Simulation summary

According to r2SCAN, the barium strontium chromium oxide BaSrCr₂O₈ (R3̄, No. 148) has a high-frequency dielectric constant ε∞ of 3.29, an ionic contribution to the dielectric constant of 6.61, a refr. index of 1.81, a n_max − n_min of 0.069, a reflectance in the transparent region below the gap of 0.084 and an electronic polarisability of 19.0 Å³ per formula unit.

At the HSE06 level, La₆BO₆N₃ (Cmcm, No. 63) shows a high-frequency dielectric constant ε∞ of 4.75, a refr. index of 2.18, a n_max − n_min of 0.030, a reflectance in the transparent region below the gap of 0.138 and an electronic polarisability of 33.4 Å³ per formula unit.

According to r2SCAN and r2SCAN+rVV10, the strontium bismuth nitride Sr₃BiN (P6₃/mmc, No. 194) has a high-frequency dielectric constant ε∞ of 9.14, an ionic contribution to the dielectric constant of 13.6, a refr. index of 3.02, a n_max − n_min of 0.203, a reflectance in the transparent region below the gap of 0.253 and an electronic polarisability of 25.4 Å³ per formula unit.

According to r2SCAN, the scandium niobium oxide Sc₁₁Nb₃O₂₄ (P1, No. 1) has a high-frequency dielectric constant ε∞ of 4.84, an ionic contribution to the dielectric constant of 25.7, a refr. index of 2.20, a n_max − n_min of 0.062, a reflectance in the transparent region below the gap of 0.141 and an electronic polarisability of 57.9 Å³ per formula unit.

According to r2SCAN and r2SCAN+rVV10, boron monosulfide (BS) (P3̄m1, No. 164) has a high-frequency dielectric constant ε∞ of 5.79, an ionic contribution to the dielectric constant of 0.49, a refr. index of 2.41, a n_max − n_min of 0.636, a reflectance in the transparent region below the gap of 0.171 and an electronic polarisability of 4.09 Å³ per formula unit.

According to HSE06, the barium bismuth oxide Ba₃Bi₂O₆ (P1̄, No. 2) has a high-frequency dielectric constant ε∞ of 3.83, a refr. index of 1.96, a n_max − n_min of 0.066, a reflectance in the transparent region below the gap of 0.105 and an electronic polarisability of 26.8 Å³ per formula unit.

At the HSE06 level, sodium calcium sulfate (Na₂Ca(SO₄)₂) (C2/c, No. 15) shows a high-frequency dielectric constant ε∞ of 2.32, a refr. index of 1.52, a n_max − n_min of 0.025, a reflectance in the transparent region below the gap of 0.043 and an electronic polarisability of 12.0 Å³ per formula unit. When Na2Ca(SO4)2 (C2/c) is measured, the refractive index is 1.535 (glauberite, single crystal, at 589 nm, optically anisotropic) and the size of the birefringence is 0.021 (glauberite, single crystal, at 589 nm).

At the HSE06 level, Ag3(AsF6)F2 (C222) shows a high-frequency dielectric constant ε∞ of 2.35, a refr. index of 1.53, a n_max − n_min of 0.052, a reflectance in the transparent region below the gap of 0.044 and an electronic polarisability of 13.9 Å³ per formula unit.